Simulation summary

compound, symmetry, functional, result
Na2MgGaF7 weberite, -, r²SCAN, nearest-neighbour Ga–F distance 1.88 angstrom; nearest-neighbour Mg–F distance 1.93 angstrom; nearest-neighbour Na–F distance 2.21 angstrom
MgMnGa, #11, r²SCAN, nearest-neighbour Mn–Ga distance 2.64 angstrom; nearest-neighbour Mg–Ga distance 2.82 angstrom